DFT results

Compound; Symmetry; Theory; Remark; Result
C15H18N2O3; P-1, #2; r2SCAN+rVV10; -; "unit cell volume 632.3 Å³; number of formula units Z 2"
fergusonite terbium orthoniobate; -; r²SCAN; -; unit cell volume (Z = 4) 297.8 Å³
Rb4CuBiBr3; P-6m2, #187; PET-OMat-S (machine-learned potential); -; "unit cell volume 444.7 Å³; number of atoms in the cell 9; volume per atom 49.41 Å³"
LiInC2; R-3m, #166; r²SCAN; -; "unit cell volume (hexagonal axes) 791.5 Å³; number of formula units Z 12"
Y2RuAgC; P4/mmm, #123; r²SCAN; -; unit cell volume (Z = 1) 96.40 Å³
Ga4SeTe5; R-3m; vdW-DF3-opt1; doubtful: it relaxed to a cell whose proportions differ from the given one's by over 8%; "unit cell volume (hexagonal axes) 757.4 Å³; number of atoms in the cell 30"
AcSbOSe2; P4/nmm; rVV10; -; "unit cell volume (Z = 2) 263.1 Å³; volume per atom 26.31 Å³"
Ge2BiNbO6; R3, #146; rVV10; -; "unit cell volume (hexagonal axes) 483.9 Å³; number of formula units Z 3; volume per atom 16.13 Å³"
BaGa; P6_3/mmc, #194; GGA-PBEsol; -; "unit cell volume 136.9 Å³; number of formula units Z 2"
Sr2TiMnO6; P4/mmm, #123; GGA-PBEsol; not the ground state; "unit cell volume 113.9 Å³; number of formula units Z 1"
Ir2BeB2; I4/mmm, #139; r²SCAN; -; "unit cell volume 99.50 Å³; number of formula units Z 2"
LaMgAlO4; I4mm, #107; r²SCAN; -; "unit cell volume 162.0 Å³; number of formula units Z 2"
InGaAsSb; Pmn21; SevenNet-0 (machine-learned potential); -; "unit cell volume (8 atoms) 236.3 Å³; volume per atom 29.53 Å³"
HgTe; F-43m; r2SCAN+rVV10; -; "unit cell volume 278.0 Å³; number of atoms in the cell 8"
MgCdHgTe3; C222_1, #20; GGA-PBEsol; -; unit cell volume (24 atoms) 817.4 Å³
EuZn2P2; P-3m1; vdW-DF3-opt2; -; "unit cell volume 96.65 Å³; number of formula units Z 1"
HfTiN; Cmmm; HSEsol; -; unit cell volume (Z = 4) 161.2 Å³
GdPdN; P4/nmm, #129; GGA-PBE; -; unit cell volume (6 atoms) 94.86 Å³
CrGe2Se2S; Immm; PET-OMat-S (machine-learned potential); -; "unit cell volume 248.5 Å³; number of formula units Z 2; volume per atom 20.71 Å³"
YCuIn5; P4/mmm; vdW-DF3-opt2; -; "unit cell volume 161.3 Å³; number of atoms in the cell 7; volume per atom 23.04 Å³"
Al3B4; R-3m, #166; LDA; -; "unit cell volume (hexagonal axes) 198.0 Å³; number of formula units Z 3; volume per atom 9.430 Å³"
MnPdCoNi5; Pmm2, #25; GGA-PBEsol; -; unit cell volume (8 atoms) 89.41 Å³
Nb2IrRh; P4/mmm, #123; r²SCAN; -; unit cell volume (Z = 1) 62.97 Å³
ordered Ge0.2Si0.8; R3m, #160; SevenNet-0 (machine-learned potential); -; "unit cell volume (hexagonal axes, 30 atoms) 629.4 Å³; volume per atom 20.98 Å³"
Li2TlLaO4; I-42m, #121; r²SCAN; -; "unit cell volume 208.0 Å³; number of atoms in the cell 16"
Nb10Ge6B; P-31m, #162; r²SCAN; -; "unit cell volume (Z = 1) 273.0 Å³; volume per atom 16.06 Å³"
Pt2Al3; P-3m1, #164; MACE-MPA-0 (machine-learned potential); -; "unit cell volume 80.80 Å³; number of atoms in the cell 5; volume per atom 16.16 Å³"
AlBO3; C2/c; r2SCAN+rVV10; -; "unit cell volume (40 atoms) 298.0 Å³; volume per atom 7.450 Å³"
Zr6GeSb2; P-62m, #189; r²SCAN; -; unit cell volume (9 atoms) 197.3 Å³
MnHPO4; Cm, #8; r2SCAN+U; -; "unit cell volume 340.2 Å³; number of atoms in the cell 28"
delafossite PdCoO2; R-3m, #166; r²SCAN; -; "unit cell volume (hexagonal axes) 123.2 Å³; number of formula units Z 3; volume per atom 10.27 Å³"
MgRhGe; P4/nmm, #129; r²SCAN; -; "unit cell volume 101.6 Å³; number of atoms in the cell 6"